Computed values

scandium bromide (space group #148), gap: HSE06
functional: the Bethe-Salpeter equation (on r²SCAN's bands, from HSE06's gap)
first bright exciton energy (based on the HSE06 gap): 3.42 eV